First-principles data

NbPt2 (space group Immm), (110) surface | DFT-PBEsol | surface formation energy: 2.19 J/m2
Ni3Ga (space group Pm-3m), (100) surface | DFT-r2SCAN | surface formation energy: 2.21 J/m2
niobium palladium silicide (NbPdSi) (space group P-62m, #189), (10-10) slab, 14.8 Å film | DFT-HSE06 (remark: doubtful: it includes the strain energy of another functional's geometry) | surface formation energy: 2.06 J/m2
Tb2Ni2Sn intermetallic (space group P4/mbm, #127), (100) slab, top layer Tb, then Ni | DFT-r2SCAN | surface formation energy: 1.39 J/m2
Ba2Pt3Zn6 intermetallic (space group P-62m, #189), (10-10) slab, 13.5 Å film | HISS (remark: doubtful: it includes the strain energy of another functional's geometry) | surface formation energy: 0.67 J/m2
yttrium copper silicide (YCuSi) (space group P-6m2, #187), (11-20) slab, 16.3 Å film | r²SCAN+SOC (remark: doubtful: it includes the strain energy of another functional's geometry) | surface formation energy: 1.70 J/m2
MgCoP4O12 (space group C2/c, #15), (100) slab, top layer O (out of PO), then a half layer of Co, O, P (out of PO) and O | r²SCAN+U | surface formation energy: 0.84 J/m2
strontium palladium silicide (SrPdSi) (space group P2_13, #198), (100) slab, top layer Si, then Sr | DFT-r2SCAN | surface formation energy: 1.17 J/m2